Simulation summary

When ScNb5C5 (space group C2/m) is calculated with DFT-r2SCAN, the mean Bader basin volume (Sc) is 8.4 Å³, the mean Bader basin volume (Nb) is 13.1 Å³ and the mean Bader basin volume (C) is 12.2 Å³.